Compound	Space group	Case	Theory	Remark	Result
Li3PdGa2Al3	P-62m	-	optB88-vdW	doubtful	mean density of states in a window of roughly ±0.2 eV centred on E$_F$ 0.306 states/eV per atom
Ge2 Pt2 Zn1	P-3m1	at 8 GPa	HSE06	-	second-order elastic constant C$_{33}$ 310.1 GPa; second-order elastic constant C$_{44}$ 47.30 GPa; Poisson's ratio (Voigt–Reuss–Hill average) 0.396; polycrystalline longitudinal elastic wave velocity v$_l$ 4.329 km/s; aggregate shear-wave velocity V$_S$ 1.794 km/s; Debye temperature from elastic constants 240.0 K
rubidium manganese fluoride (111) (Pm-3m)/strontium carbonate (001) (Pnma) interface	-	-	r²SCAN+rVV10	-	ideal work of separation 0.843 J/m^2; minimum atom–atom distance between film and substrate 2.02 Å; interface dipole potential step ΔV 2.01 eV
Ca2Mg(AsO4)2·2H2O	P21/c	-	r2SCAN	-	conduction-band density-of-states effective mass 0.48 m₀; N$_C$ (300 K) 8.3e+18 per cm³; spacing of the two lowest CBs 0.72 eV; hole mass 7.2 m₀; m$_h$* (DOS) 9.8 m₀; effective density of states in the valence band at room temperature 7.7e+20 per cm³
Hf1 Pt1 S2 Se2	P3m1	arsenic atom occupying a selenium lattice site (next to 3 Pt), 1 in 8	rVV10	doubtful	total spin moment m$_s$ of the cell 0.051 Bohr magnetons; maximum spin magnetic moment on a single atom 0.009 Bohr magnetons
B1 Li1 Si2	P4$_2$/nmc	-	r2SCAN	-	electron Fröhlich parameter α$_e$ 0.167; electron polaron stabilization energy 8.9 meV; electron polaron mass 0.51 m₀; dimensionless Fröhlich hole–phonon coupling constant 0.123; polaron binding energy E$_p$ (holes) 6.5 meV; hole-polaron mass m$_{pol}$ 0.27 m₀
C1 Cr1 Ni1	Pmc2$_1$	-	r2SCAN	-	atomic volume 10 Å³ per atom
Au2 Nb1 Pd9	P4/mmm	-	r2SCAN	-	incompressibility 184 GPa
As1 In4 P2 Sb1	P3m1	-	PET-OMat-S (machine-learned potential)	-	modulus of rigidity (Hill average) 22.34 GPa; polycrystalline Young's modulus (Hill) 57.86 GPa; second-order elastic constant C$_{11}$ 76.36 GPa; second-order elastic constant C$_{12}$ 32.61 GPa; second-order elastic constant C$_{13}$ 28.50 GPa; second-order elastic constant C$_{33}$ 92.38 GPa
Bi2 O5 S1	P1	-	r²SCAN+rVV10	-	density 7.82 g/cm^3; energy relative to the most stable decomposition products 106 meV atom⁻¹; cohesive energy 4.18 eV/atom
a-Ge$_{21}$In$_{15}$Te$_{64}$	-	-	r²SCAN+rVV10	a learned potential made the glass	density 5.65 g/cm^3
Ge1 V1 Zr1(103) surface	I4/mmm	V-terminated, with Ge beneath	r2SCAN	-	work function Φ 4.0 eV